When CeTeO5 [C2/c] is calculated with r2SCAN, the volume is 14 Å³ per atom. When Sn5Te6 [C2/m] is calculated with HSE06, the volume is 33 Å³ per atom. When Pt2B [P63/mmc] is calculated with r2SCAN, the volume is 13 Å³ per atom. We ran r2SCAN+rVV10 on C14H15N5O [P-1] and found that its volume is 9 Å³ per atom. We ran r2SCAN on Ta4RhPt7 [C2] and found that its volume is 16 Å³ per atom. When TiPd6Au5 [Cmmm] is calculated with r2SCAN, the volume is 16 Å³ per atom. We ran r2SCAN on KCaBiF6 [P-6] and found that its volume is 14 Å³ per atom. We ran PET-OMat-S (machine-learned potential) on InGa3Sb3As [R3m] (-2% uniaxial strain along [11-20]) and found that its volume is 30 Å³ per atom. We ran r2SCAN on Gd2RuPt [P4/mmm] and found that its volume is 21 Å³ per atom. We ran EAM (force field) on MgCuAl4 [C2/m] and found that its volume is 17 Å³ per atom. When NiZn2Ga [P63/mmc] is calculated with r2SCAN, the volume is 14 Å³ per atom. We ran r2SCAN on Zr2GeO2 [Cmcm] and found that its volume is 14 Å³ per atom.